Calculated properties

Ba2PdO3 (space group Immm); DFT-r2SCAN; unit cell volume (12 atoms): 210.0 Å³